Simulation summary

a Hf3Si2/CdS (10-10) Schottky contact was studied in r²SCAN, where its interfacial energy σ equals -0.0819 J m⁻².